Formula; Space group; Method; Isochoric heat capacity (50 K) [J/(mol K)]; Isochoric heat capacity (100 K) [J/(mol K)]; Isochoric heat capacity (200 K) [J/(mol K)]; Isochoric heat capacity (298 K) [J/(mol K)]; Isochoric heat capacity (600 K) [J/(mol K)]; Isochoric heat capacity (1000 K) [J/(mol K)]
Sr3SnSe4; Pmm2; r2SCAN+rVV10; 93.6; 159.2; 188.0; 194.4; 198.4; 199.2